DFT results

## MnNiZn2 (P4/mmm)
MACE-MPA-0 (machine-learned potential) results
cell volume V (4 atoms): 51.38 Å³

## Zn4MgSeTe4 (R3m)
WC results
unit-cell volume (hexagonal axes, 30 atoms): 833.3 Å³

## Pt2Co5Al7 (P2/m)
GGA-PBEsol results
unit cell volume: 170.4 Å³
number of atoms in the cell: 14
volume per atom: 12.17 Å³

## Ga6PN5 (Cm)
GGA-PBEsol results
conventional cell volume (24 atoms): 312.9 Å³

## InZr2C (R-3m)
r2SCAN meta-GGA results
unit cell volume (hexagonal axes): 220.3 Å³
number of atoms in the cell: 12

## Pt3Zn2O8 (C2/m)
MACE-MPA-0 (machine-learned potential) results
cell volume V (Z = 2): 311.6 Å³

## Ta2CuP3F3 (Cm)
PBE+D3(BJ) results
unit-cell volume (Z = 2): 292.9 Å³

## RhCu3La4O12 (P-1)
r2SCAN meta-GGA results
volume of the conventional unit cell (20 atoms): 237.4 Å³

## rock-salt scandium arsenide (Fm-3m)
SevenNet-0 (machine-learned potential) results
cell volume (8 atoms): 165.8 Å³

## MgCd3SeTe3 (Amm2)
MACE-MPA-0 (machine-learned potential) results
unit cell volume (16 atoms): 551.6 Å³

## Bi5SeS4 (Immm)
r2SCAN meta-GGA results
volume of the conventional unit cell (20 atoms): 515.1 Å³
volume per atom: 25.76 Å³

## Ba2SeTe (R3m)
GGA-PBEsol results
unit cell volume (hexagonal axes): 462.2 Å³
number of formula units Z: 3

## AlVO4 (C2/m)
r2SCAN meta-GGA results
unit cell volume (24 atoms): 254.6 Å³

## MgZn2Se3 (Cc)
r2SCAN meta-GGA results
unit-cell volume: 572.6 Å³
number of atoms in the cell: 24
volume per atom: 23.86 Å³

## C40 TaSi2 (P6422)
GGA-PBE results
cell volume: 131.9 Å³
number of formula units Z: 3

## In2SeS (P-6m2)
DFT-LDA results
unit cell volume: 214.4 Å³
number of atoms in the cell: 8

## Ru3Sc2Si (P63/mmc)
r2SCAN meta-GGA results
unit cell volume: 190.0 Å³
number of formula units Z: 2

## SiI4 (Pa-3)
r²SCAN+rVV10 results
unit cell volume: 1664 Å³
number of formula units Z: 8
volume per atom: 41.60 Å³

## IrNiSc2 (Cmmm)
r²SCAN+rVV10 results
volume of the conventional unit cell: 128.1 Å³
number of formula units Z: 2

## zinc(II) selenide (ZnSe)
r²SCAN+D3(BJ) results
unit-cell volume: 177.8 Å³
number of atoms in the cell: 8

## Ni3Pt2Co2 (C2/m)
EAM (force field) results
volume of the conventional unit cell: 164.7 Å³
number of atoms in the cell: 14

## AlPtMnTa (F-43m)
SevenNet-0 (machine-learned potential) results
cell volume V: 235.5 Å³
number of formula units Z: 4

## MoZrTaP3 (R3)
r2SCAN meta-GGA results
unit cell volume (hexagonal axes, 18 atoms): 291.6 Å³

## RbCs3F4 (Im-3m)
rev-vdW-DF2 results
unit cell volume (16 atoms): 370.2 Å³
volume per atom: 23.14 Å³

## PtSbTe (P213)
r²SCAN+rVV10 results
unit-cell volume (Z = 4): 283.9 Å³

## Zr4CN3 (Cmmm)
r2SCAN meta-GGA results
unit cell volume: 197.1 Å³
number of formula units Z: 2

## rhombohedral CsGeBr3 (R3m)
optB86b-vdW results
cell volume V (hexagonal axes, Z = 3): 518.1 Å³

## MgCdZn2S4 (Cm)
SevenNet-0 (machine-learned potential) results
volume of the conventional unit cell: 358.0 Å³
number of formula units Z: 2

## Ga3Zn3Te2SeI3 (P31m)
HSE06+D3 results
cell volume V (Z = 1): 369.7 Å³
volume per atom: 30.81 Å³

## Al3Sc5 (I4/mmm)
r2SCAN meta-GGA results
volume of the conventional unit cell: 329.8 Å³
number of atoms in the cell: 16

## Cd2K5As3 (I4/mmm)
PET-OMat-S (machine-learned potential) results
unit cell volume (Z = 2): 629.8 Å³

## SnPt5P (P4/mmm)
r²SCAN+rVV10 results
conventional cell volume (Z = 1): 110.0 Å³